Calculated properties

When AgAu2Zn (Immm) is calculated with DFT (r2SCAN), the principal EFG component V_zz at the Ag site is 6.18 ×10²¹ V/m², the silver electric field gradient (EFG) asymmetry parameter is 0.60, the principal EFG component V_zz at the Zn site is 3.94 ×10²¹ V/m², the zinc electric field gradient (EFG) asymmetry parameter is 0.24, the unsigned quadrupole coupling constant (QCC) of Zn is 11.6 MHz and the highest Zn NQR frequency is 3.45 MHz.
When Ba2Ni4Ga3Ge (P-4m2) is calculated with DFT (r2SCAN), the principal EFG component V_zz at the Ba site is -7.76 ×10²¹ V/m², the barium electric field gradient (EFG) asymmetry parameter is 0.12, the unsigned quadrupole coupling constant (QCC) of Ba is 44.3 MHz, the highest Ba NQR frequency is 22.2 MHz, the principal EFG component V_zz at the Ge site is -6.61 ×10²¹ V/m² and the germanium electric field gradient (EFG) asymmetry parameter is 0.00.
When ScZrMnNi3 (R3m) is calculated with DFT (r2SCAN), the principal EFG component V_zz at the Sc site is 0.64 ×10²¹ V/m², the scandium electric field gradient (EFG) asymmetry parameter is 0.00, the unsigned quadrupole coupling constant (QCC) of Sc is 3.41 MHz, the highest Sc NQR frequency is 0.730 MHz, the principal EFG component V_zz at the Zr site is 1.83 ×10²¹ V/m² and the zirconium electric field gradient (EFG) asymmetry parameter is 0.00.
When Y2Au4InAl3 (P-4m2) is calculated with DFT (r2SCAN), the principal EFG component V_zz at the Y site is 3.59 ×10²¹ V/m², the yttrium electric field gradient (EFG) asymmetry parameter is 0.15, the principal EFG component V_zz at the In site is -2.40 ×10²¹ V/m², the indium electric field gradient (EFG) asymmetry parameter is 0.00, the unsigned quadrupole coupling constant (QCC) of In is 44.9 MHz and the highest In NQR frequency is 7.48 MHz.
When LiCuZrSeS2 (Cmcm) is calculated with DFT (r2SCAN), the principal EFG component V_zz at the Li site is -0.035 ×10²¹ V/m², the lithium electric field gradient (EFG) asymmetry parameter is 0.10, the unsigned quadrupole coupling constant (QCC) of Li is 0.034 MHz, the highest Li NQR frequency is 0.017 MHz, the principal EFG component V_zz at the Cu site is 1.06 ×10²¹ V/m² and the copper electric field gradient (EFG) asymmetry parameter is 0.46.
We ran DFT (r2SCAN) on YScMgAg (P4mm) and found that its principal EFG component V_zz at the Mg site is 0.33 ×10²¹ V/m², its magnesium electric field gradient (EFG) asymmetry parameter is 0.00, its unsigned quadrupole coupling constant (QCC) of Mg is 1.60 MHz, its highest Mg NQR frequency is 0.479 MHz, its principal EFG component V_zz at the Ag site is -3.43 ×10²¹ V/m² and its silver electric field gradient (EFG) asymmetry parameter is 0.00.
We ran r2SCAN+rVV10 on NaTlZnCl4 (P21/m) and found that its principal EFG component V_zz at the Zn site is 1.20 ×10²¹ V/m², its zinc electric field gradient (EFG) asymmetry parameter is 0.74, its unsigned quadrupole coupling constant (QCC) of Zn is 3.55 MHz and its highest Zn NQR frequency is 0.980 MHz.
When RuTa2O7F (Cmmm) is calculated with DFT (r2SCAN), the principal EFG component V_zz at the Ru site is 10.0 ×10²¹ V/m², the ruthenium electric field gradient (EFG) asymmetry parameter is 0.95, the unsigned quadrupole coupling constant (QCC) of Ru is 111 MHz, the highest Ru NQR frequency is 29.7 MHz, the principal EFG component V_zz at the Ta site is -48.0 ×10²¹ V/m² and the tantalum electric field gradient (EFG) asymmetry parameter is 0.33.
We ran DFT (r2SCAN) on La4IrSn (P21/m) and found that its principal EFG component V_zz at the Sn site is -7.71 ×10²¹ V/m² and its tin electric field gradient (EFG) asymmetry parameter is 0.72.
When TaMn8Ru3 (P3m1) is calculated with DFT (r2SCAN), the principal EFG component V_zz at the Ta site is -8.61 ×10²¹ V/m², the tantalum electric field gradient (EFG) asymmetry parameter is 0.28, the unsigned quadrupole coupling constant (QCC) of Ta is 660 MHz and the highest Ta NQR frequency is 140 MHz.
When K2NiZr2F12·6H2O (P21/c) is calculated with r2SCAN+U, the principal EFG component V_zz at the K site is 1.18 ×10²¹ V/m², the potassium electric field gradient (EFG) asymmetry parameter is 0.61, the unsigned quadrupole coupling constant (QCC) of K is 1.73 MHz, the highest K NQR frequency is 0.915 MHz, the principal EFG component V_zz at the Ni site is 1.67 ×10²¹ V/m² and the nickel electric field gradient (EFG) asymmetry parameter is 0.82.
We ran DFT (r2SCAN) on MgPd14Sn (P4/mmm) and found that its principal EFG component V_zz at the Mg site is -0.27 ×10²¹ V/m², its magnesium electric field gradient (EFG) asymmetry parameter is 0.00, its unsigned quadrupole coupling constant (QCC) of Mg is 1.31 MHz, its highest Mg NQR frequency is 0.394 MHz, its principal EFG component V_zz at the Sn site is -1.77 ×10²¹ V/m² and its tin electric field gradient (EFG) asymmetry parameter is 0.00.